Computed values

Crystal & Space group & Theory & Result \\
\hline
Sr$_9$Ge$_2$S$_8$ & No. 3 & r2SCAN & cell volume (Z = 2) 1105 Å³ \\
GeSc4Te7 & P-3m1 & rev-vdW-DF2 & volume of the unit cell (12 atoms) 350.0 Å³ \\
Co3B & Pnma & r2SCAN & unit cell volume (16 atoms) 147.8 Å³ \\
cadmium telluride & - & r2SCAN & unit cell volume 279.6 Å³; number of atoms in the cell 8 \\
PdRhIrO$_6$ & No. 163 & r2SCAN & cell volume (Z = 2) 191.9 Å³ \\
BaSrTe$_2$ & No. 123 & PET-OMat-S+D3(BJ) (machine-learned potential) & unit cell volume 159.1 Å³; number of formula units Z 1 \\
MgS & F-43m & r2SCAN+rVV10 & volume of the unit cell 180.1 Å³; number of atoms in the cell 8; volume per atom 22.51 Å³ \\
Zn$_3$Fe$_2$Al$_4$Te$_{12}$ & No. 1 & r2SCAN+rVV10 & unit-cell volume 629.8 Å³; number of formula units Z 1 \\